r2SCAN+rVV10 gives C16H17NO2S [P21] an elastic constant C11 of 14.0 GPa, an elastic constant C12 of 8.0 GPa, an elastic constant C13 of 8.7 GPa, an elastic constant C22 of 14.0 GPa, an elastic constant C23 of 10.4 GPa and an elastic constant C33 of 21.1 GPa.
GGA-PBEsol predicts that Sc2Zn2Sn intermetallic [Cmmm] has a lowest ω_opt(Γ) (< 0 if imaginary) of 83.55 1/cm.
GGA-PBEsol predicts that a neutral vacancy on the nitrogen sublattice in rock-salt zirconium nitride [Fm-3m] (32-atom cell, N-rich) has a ΔEf of 3.46 eV.
r2SCAN+rVV10 gives C17H16O2S [P-1] an electron effective mass for density of states calculations of 8.5 m₀, an effective density of states for electrons at T = 300 K of 6.2e+20 cm⁻³, an energy separation between the two lowest conduction bands of 0.00 eV, a mh of 26 m₀, a mh* (DOS) of 11 m₀ and a NV (300 K) of 9.4e+20 cm⁻³.
r2SCAN+rVV10 predicts that Tc(0001)/Pd3Sn(111) has an interfacial work of separation of 3.96 J/m², a minimum interfacial distance of 2.75 angstrom and a contact potential difference Φ(Tc) − Φ(Pd3Sn) of -0.09 eV.
r²SCAN predicts that NiCu [Pmma] has a V/N of 10.9 Å3/atom.
r2SCAN+rVV10 gives La6P2N [P2_1/c] a partial DOS of La 5d states at EF per eV and La atom of 0.83, a partial DOS of La 4f states at EF per eV and La atom of 0.080, a partial DOS of P 3p states at EF per eV and P atom of 0.097 and a partial DOS of N 2p states at EF per eV and N atom of 0.10.
r²SCAN predicts that FeCoAl2 intermetallic [Pmma] has a real part of the dielectric function at 633 nm of 1.6 and an imaginary part of the relative permittivity at 633 nm of 18.
SevenNet-l3i5 (machine-learned potential) gives MgYPt2 intermetallic [Fm-3m] (remark: without LO-TO splitting) a maximum zone-center phonon frequency (no LO-TO splitting) of 221 1/cm.
r²SCAN predicts that CaLa2Sn9 intermetallic [P4/mmm] has a real part of the dielectric function at 633 nm of -22 and an imaginary part of the relative permittivity at 633 nm of 21.
r²SCAN predicts that HfRh intermetallic [Immm] has a 5d orbital population per Hf atom (occupied states) of 2.9, an occupied Hf 5d band center relative to the Fermi level of -2.80 eV, a 4d orbital population per Rh atom (occupied states) of 8.3 and an occupied Rh 4d band center relative to the Fermi level of -3.14 eV.
r²SCAN gives Sc12Co6Al intermetallic [Im-3] a Curie transition temperature of 210 K, a mean-field transition temperature TMF of 307 K and a θCW of 307 K.
r2SCAN+rVV10 shifted to the HSE06 gap predicts that sodium mercury rhenium oxide (NaHgReO4) [Cmcm] has a static index of refraction (electronic only) of 1.97, an optical dielectric constant of 3.89, a refractive index at 589 nm of 2.05, a Δn(λ → ∞) of 0.057, a double refraction for 589 nm light of 0.074 and an Abbe number Vd of 18.
r2SCAN+U predicts that SrCoO2Br [Cmcm] has an E_hull of 15 meV/atom and a calculated density of 4.42 g/cm³.
r²SCAN gives Pt9AuSn2 intermetallic [P4/mmm] (+2% biaxial strain in the (001) plane) a mean density of states in a window of roughly ±0.4 eV centred on EF of 0.782 states/eV per atom and an average in-plane stress (σxx + σyy)/2 (tensile > 0) of 3.054 GPa.
GGA-PBEsol predicts that Sr4As2HBr [R-3m] has an ε(0) of 19.0.